Simulation summary

Ca2Pt4CuSb3 (space group P-4m2), 121Sb Mössbauer spectrum / r2SCAN meta-GGA / average isomer shift relative to InSb: 2.06 mm/s
Ba₂Sb₃ (space group P2₁/c, no. 14), 121Sb Mössbauer resonance / r2SCAN+rVV10 / average isomer shift relative to InSb: -0.57 mm/s
YAg₂Sb₂ (space group Cmcm, no. 63), 121Sb Mössbauer resonance / r2SCAN meta-GGA / average isomer shift relative to InSb: -0.19 mm/s
PrFeSb₃ (space group Pbcm, no. 57), 121Sb Mössbauer resonance / r2SCAN meta-GGA / average isomer shift relative to InSb: -0.44 mm/s